Computed values

When intermetallic Co5Pd4Ni [P3m1] is calculated with OFR2, the net magnetization is 1.11 μB/atom.